DFT results

Task: estimate the rVV10 result for monoclinic SSn<sub>3</sub>Te<sub>7</sub>Ti in Pm, monoclinic.
Answer: unit cell volume (Z = 1) 382.9 Å³

Q: What does DFT-r2SCAN give for YScAu4 in P4/mmm?
A: The unit cell volume (6 atoms) is 117.5 Å³.

Task: estimate the BLYP result for trigonal CsO<sub>8</sub>W<sub>2</sub>Y in P-3m1, trigonal.
Answer: unit cell volume (12 atoms) 288.5 Å³

Task: estimate the DFT-r2SCAN result for HfTaNb2C4 in P2/m.
Answer: unit cell volume 91.84 Å³, number of atoms in the cell 8 and volume per atom 11.48 Å³

Task: estimate the r2SCAN+D4 result for rhombohedral Zr (zirconium) in R-3m, rhombohedral.
Answer: unit cell volume (hexagonal axes, 12 atoms) 280.6 Å³

Task: estimate the rev-vdW-DF2 result for orthorhombic MoSe<sub>8</sub>TiW<sub>2</sub> in Pmm2, orthorhombic.
Answer: unit cell volume (Z = 1) 255.6 Å³ and volume per atom 21.30 Å³

Q: What does PET-OMat-S (machine-learned potential) give for rock salt lanthanum mononitride in Fm-3m, cubic?
A: The unit cell volume is 149.5 Å³, the number of formula units Z is 4 and the volume per atom is 18.69 Å³.

Task: estimate the DFT-r2SCAN result for tetragonal Cu<sub>3</sub>MnZr<sub>4</sub> in P4/mmm, tetragonal.
Answer: unit cell volume 142.0 Å³ and number of atoms in the cell 8

Task: estimate the r2SCAN+rVV10 result for monoclinic As<sub>3</sub>Ge<sub>2</sub>Sn in C2/m, monoclinic.
Answer: unit cell volume 603.1 Å³ and number of atoms in the cell 24

Q: What does DFT (LDA) give for AlBN2 in Pmc21?
A: The unit cell volume (Z = 2) is 63.13 Å³.

Task: estimate the DFT-PBEsol result for orthorhombic B<sub>2</sub>LaRu<sub>2</sub> in Fddd, orthorhombic.
Answer: unit cell volume 591.5 Å³ and number of formula units Z 8

Task: estimate the DFT-PBE result for cubic perovskite SrNbO3 in Pm-3m.
Answer: unit cell volume (Z = 1) 67.01 Å³ and volume per atom 13.40 Å³

Task: estimate the DFT-r2SCAN result for CaPrAlO4 in I4mm.
Answer: unit cell volume (14 atoms) 166.0 Å³

Q: What does MS2 give for Ta in Im-3m?
A: The unit cell volume (2 atoms) is 35.31 Å³.

Q: What does AM05 give for monoclinic CeNaP<sub>2</sub>Se<sub>6</sub> in P2<sub>1</sub>/c, monoclinic?
A: The unit cell volume (Z = 4) is 1023 Å³ and the volume per atom is 25.57 Å³.

Q: What does DFT-PBEsol give for monoclinic CHf<sub>3</sub>N<sub>5</sub>Sc<sub>2</sub>Y in Cm, monoclinic?
A: The unit cell volume (Z = 2) is 285.7 Å³.